Simulation summary

Compound  Symmetry  Functional  Result
VCr14Mn  Cmmm, No. 65  r2SCAN + spin-orbit coupling  orbital moment μL of V for spins parallel to the c axis -0.016 μB
TiVAl  P63/mmc, No. 194  r2SCAN + spin-orbit coupling  orbital moment μL of V for spins parallel to the c axis -0.019 μB; V orbital moment for magnetization along the a axis -0.022 μB
Zr2Mn2C3  C2/m, No. 12  r2SCAN + spin-orbit coupling  Zr orbital moment for magnetization along the b axis 0.000 μB
TiFeRh4Zn2  P4/mmm, No. 123  r2SCAN + spin-orbit coupling  orbital moment μL of Ti for spins parallel to the c axis -0.003 μB; Ti orbital moment for magnetization along the a axis -0.006 μB
Bi2CrSe4Cl  C2/m  r2SCAN + spin-orbit coupling  Cr orbital moment for magnetization along the b axis -0.026 μB
HfNi15  P4/mmm, No. 123  r2SCAN + spin-orbit coupling  orbital moment μL of Hf for spins parallel to the c axis -0.002 μB; Hf orbital moment for magnetization along the a axis -0.004 μB
CoNi12Ge3  P4/mmm, No. 123  r2SCAN + spin-orbit coupling  orbital moment μL of Co for spins parallel to the c axis 0.075 μB; Co orbital moment for magnetization along the a axis 0.080 μB
Co3NiAl4  P4/mmm, No. 123  r2SCAN + spin-orbit coupling  Ni orbital moment for magnetization along the a axis 0.007 μB; orbital moment μL of Ni for spins parallel to the c axis 0.001 μB
MnNbVO6  Cm, No. 8  r2SCAN + spin-orbit coupling  V orbital moment for magnetization along the b axis -0.002 μB
Hf2Fe3Si  P63/mmc, No. 194  r2SCAN + spin-orbit coupling  orbital moment μL of Fe for spins parallel to the c axis 0.050 μB; Fe orbital moment for magnetization along the a axis 0.064 μB
FeNiP  P4/nmm, No. 129  r2SCAN + spin-orbit coupling  orbital moment μL of Ni for spins parallel to the c axis 0.043 μB; Ni orbital moment for magnetization along the a axis 0.030 μB
Y2Co2Ag  Cmmm, No. 65  r2SCAN + spin-orbit coupling  orbital moment μL of Co for spins parallel to the c axis 0.055 μB; Co orbital moment for magnetization along the a axis 0.054 μB
Rb3K3CrI8  C2/m  r2SCAN + spin-orbit coupling  orbital moment μL of Cr for spins parallel to [0.98 0 1] 0.028 μB
VMoSe4  P-6m2, No. 187  r2SCAN + spin-orbit coupling  orbital moment μL of V for spins parallel to the c axis -0.008 μB; V orbital moment for magnetization along the a axis 0.004 μB